With PBE+U, we obtain for Sr4Mn6O18I (space group I23) a cell volume of 794.6 Å³, a number of formula units Z of 2 and a volume per atom of 13.70 Å³.
Calculations on Cd7S3SeTe3 (space group R3m, #160) with GGA-PBEsol yield a cell volume V (hexagonal axes, 42 atoms) of 1219 Å³.
With GGA-PBEsol, we obtain for cesium sodium titanium telluride (Cs2Na2TiTe4) (space group C222, #21) a volume of the conventional unit cell (Z = 2) of 741.7 Å³.
With r²SCAN, we obtain for cesium lutetium cadmium telluride (CsLuCdTe3) (space group Cmcm, #63) a conventional cell volume of 900.5 Å³, a number of atoms in the cell of 24 and a volume per atom of 37.52 Å³.
With r²SCAN, we obtain for lead yttrium silver sulfide (PbYAgS3) (space group C2/m, #12) a conventional cell volume of 556.1 Å³ and a number of formula units Z of 4.
With r²SCAN, we obtain for gallium aluminum oxide (Ga4Al2O9) (space group P-3c1, #165) a cell volume (30 atoms) of 278.4 Å³.
With GGA-PBEsol, we obtain for V2CoRu intermetallic (space group P4/mmm, #123) a unit cell volume of 49.84 Å³ and a number of formula units Z of 1.
With r²SCAN, we obtain for hafnium oxide (Hf6O) (space group R-3, #148) a unit-cell volume (hexagonal axes, 21 atoms) of 406.6 Å³.
With GGA-PBEsol, we obtain for cesium yttrium zinc sulfide (CsYZnS3) (space group Cmcm, #63) a volume of the conventional unit cell (Z = 4) of 630.0 Å³.
With MACE-MPA-0+D3(BJ) (machine-learned potential), we obtain for wurtzite GaSb a volume of the unit cell (Z = 2) of 114.5 Å³.
With SevenNet-l3i5 (machine-learned potential), we obtain for indium aluminum nitride (In2AlN3) (space group R3, #146) a unit-cell volume (hexagonal axes, 36 atoms) of 507.7 Å³ and a volume per atom of 14.10 Å³.
With TM, we obtain for IrRh3In4 intermetallic (space group Im-3m, #229) a conventional cell volume (16 atoms) of 262.6 Å³.
With r²SCAN, we obtain for Li6MgMoO6F2 (space group Fm-3m) a volume of the conventional unit cell (Z = 4) of 531.2 Å³.
With r²SCAN, we obtain for α-NbPd3 a unit cell volume (8 atoms) of 122.4 Å³.
Calculations on Mn2PbBi intermetallic (space group Amm2, #38) with GGA-PBE yield a unit cell volume (Z = 2) of 173.8 Å³.
Calculations on titanium beryllium boride (TiBeB) (space group P-6m2, #187) with r²SCAN yield a unit cell volume of 29.13 Å³ and a number of atoms in the cell of 3.
With r²SCAN, we obtain for UPdCu4 intermetallic (space group F-43m, #216) a unit cell volume of 350.4 Å³, a number of atoms in the cell of 24 and a volume per atom of 14.60 Å³.
Calculations on Nb2CSe2 (space group C2/m, #12) with r²SCAN+D3(BJ)-ATM yield a volume of the conventional unit cell of 175.7 Å³, a number of atoms in the cell of 10 and a volume per atom of 17.57 Å³.
With DFT-LDA, we obtain for Ni4Cu5Sn3 (space group P3m1) a unit-cell volume of 152.9 Å³ and a number of atoms in the cell of 12.
With r²SCAN, we obtain for KSn2(PO4)3 (space group R-3c) a cell volume (hexagonal axes, 108 atoms) of 1499 Å³.
Calculations on MgCu2In (space group Fm-3m) with PET-OMat-S (machine-learned potential) yield a cell volume of 255.4 Å³ and a number of atoms in the cell of 16.
Calculations on Ba6SnGeO2 (space group Fm-3m, #225) with r²SCAN yield a conventional cell volume of 1276 Å³, a number of atoms in the cell of 40 and a volume per atom of 31.91 Å³.
With PET-OMat-S (machine-learned potential), we obtain for InGaPSb (space group R3m) a conventional cell volume (hexagonal axes) of 679.6 Å³ and a number of formula units Z of 6.
With PET-MAD-S 1.6 (machine-learned potential), we obtain for hafnium zirconium niobium nitride (HfZrNbN3) (space group Imm2, #44) a unit cell volume (12 atoms) of 138.7 Å³.